hexagonal DyRhSn (space group #189); r2SCAN meta-GGA; real part of the relative permittivity at 633 nm 9.8; imaginary part of the dielectric function at 633 nm 16
rhombohedral Al₂Sr₃Zn₇ (space group #166); r2SCAN meta-GGA; real part of the relative permittivity at 633 nm -13; imaginary part of the dielectric function at 633 nm 17
NbPtAuZn (space group P4mm); r2SCAN meta-GGA; real part of the relative permittivity at 633 nm -6.8; imaginary part of the dielectric function at 633 nm 18
tetragonal Au₃Cu₄Ge (space group #123); r2SCAN meta-GGA; real part of the relative permittivity at 633 nm -15; imaginary part of the dielectric function at 633 nm 11
monoclinic AuBa₂GaP (space group #11); r2SCAN+rVV10; real part of the relative permittivity at 633 nm 5.3; imaginary part of the dielectric function at 633 nm 6.3
orthorhombic Al₂MgPt (space group #63); r2SCAN meta-GGA; real part of the relative permittivity at 633 nm -9.2; imaginary part of the dielectric function at 633 nm 10
cubic Au₄Ba₃Sr (space group #229); r2SCAN meta-GGA; real part of the relative permittivity at 633 nm -3.2; imaginary part of the dielectric function at 633 nm 7.0
MgTi (space group Cmme); r2SCAN meta-GGA; real part of the relative permittivity at 633 nm -1.5; imaginary part of the dielectric function at 633 nm 32
Hf4AuIn (space group P4/mmm); r2SCAN meta-GGA; real part of the relative permittivity at 633 nm 6.9; imaginary part of the dielectric function at 633 nm 25
Y2MgAu3Zn4 (space group P-4m2); r2SCAN meta-GGA; real part of the relative permittivity at 633 nm -11; imaginary part of the dielectric function at 633 nm 9.7
tetragonal HfMo₄Nb₅ (space group #123); r2SCAN meta-GGA; real part of the relative permittivity at 633 nm -2.2; imaginary part of the dielectric function at 633 nm 26
orthorhombic GeNiSe (space group #29); r2SCAN meta-GGA; real part of the relative permittivity at 633 nm 16; imaginary part of the dielectric function at 633 nm 34
tetragonal SnTeU (space group #129); r2SCAN+rVV10; real part of the relative permittivity at 633 nm 3.4; imaginary part of the dielectric function at 633 nm 9.7
cubic Ga₁₆Mg₁₃ (space group #217); r2SCAN meta-GGA; real part of the relative permittivity at 633 nm -39; imaginary part of the dielectric function at 633 nm 36
tetragonal HfIr₂Mg (space group #123); r2SCAN meta-GGA; real part of the relative permittivity at 633 nm -5.9; imaginary part of the dielectric function at 633 nm 25
monoclinic La₂Pd₃Sn₂ (space group #12); r2SCAN meta-GGA; real part of the relative permittivity at 633 nm -1.7; imaginary part of the dielectric function at 633 nm 18
trigonal As₄Ba₃Pt₂Zn₂ (space group #164); r2SCAN+rVV10; real part of the relative permittivity at 633 nm 5.0; imaginary part of the dielectric function at 633 nm 7.9
tetragonal Pd₂Si (space group #129); r2SCAN meta-GGA; real part of the relative permittivity at 633 nm -3.8; imaginary part of the dielectric function at 633 nm 26
cubic O₁₂ScSr₄Ti₃ (space group #229); r2SCAN meta-GGA; real part of the relative permittivity at 633 nm 4.4; imaginary part of the dielectric function at 633 nm 0.05
cubic Ir₆O₁₈Sr₅ (space group #204); r2SCAN meta-GGA; real part of the relative permittivity at 633 nm 3.8; imaginary part of the dielectric function at 633 nm 0.87
InTaS2 (space group P63/mmc); r2SCAN+rVV10; real part of the relative permittivity at 633 nm 3.8; imaginary part of the dielectric function at 633 nm 7.5
monoclinic AgRhY₃ (space group #12); r2SCAN meta-GGA; real part of the relative permittivity at 633 nm -3.4; imaginary part of the dielectric function at 633 nm 14
Hf2S (space group P-3m1); r2SCAN meta-GGA; real part of the relative permittivity at 633 nm 6.8; imaginary part of the dielectric function at 633 nm 17
Mn2NiAuN (space group P4/mmm); r2SCAN meta-GGA; real part of the relative permittivity at 633 nm 5.1; imaginary part of the dielectric function at 633 nm 16
rhombohedral AuCa₃Zn₈ (space group #160); r2SCAN meta-GGA; real part of the relative permittivity at 633 nm -14; imaginary part of the dielectric function at 633 nm 20
rhombohedral Ag₆AlZn₁₂ (space group #148); r2SCAN meta-GGA; real part of the relative permittivity at 633 nm -25; imaginary part of the dielectric function at 633 nm 32
orthorhombic Ba₂GaPd₂ (space group #71); r2SCAN meta-GGA; real part of the relative permittivity at 633 nm -1.5; imaginary part of the dielectric function at 633 nm 13
monoclinic Se₃Sn (space group #11); r2SCAN+rVV10; real part of the relative permittivity at 633 nm 4.3; imaginary part of the dielectric function at 633 nm 16
orthorhombic CaSb₂Sn₂ (space group #63); r2SCAN+rVV10; real part of the relative permittivity at 633 nm -20; imaginary part of the dielectric function at 633 nm 36
cubic CoCuGaSc (space group #216); r2SCAN meta-GGA; real part of the relative permittivity at 633 nm 1.0; imaginary part of the dielectric function at 633 nm 15
tetragonal In₄MgY₅ (space group #123); r2SCAN meta-GGA; real part of the relative permittivity at 633 nm -3.8; imaginary part of the dielectric function at 633 nm 25
rhombohedral Hf₂LiMgRh₄ (space group #166); r2SCAN meta-GGA; real part of the relative permittivity at 633 nm -6.4; imaginary part of the dielectric function at 633 nm 11